rock-salt SnTe (Fm$\bar{3}$m) was studied in r2SCAN meta-GGA, where its energy relative to the I4/mmm structure equals -55.06 meV/atom.